We ran time-dependent r2SCAN on cubic chromium iridium nitride Cr₃IrN in Pm3̄m, no. 221 and found that its main EELS peak energy (TDDFT) is 26.2 eV.